Formula  Space group  Method  Cell volume V [Å³]  Number of atoms in the cell  Volume per atom [Å³]
MnSnTe2  No. 141  DFT-r2SCAN  459.0  16  28.69